formula  space group  method  average volume per atom [Å3/atom]
Ba$_{2}$SrIn$_{2}$As$_{3}$P  Cm, monoclinic  PBEsol  28.6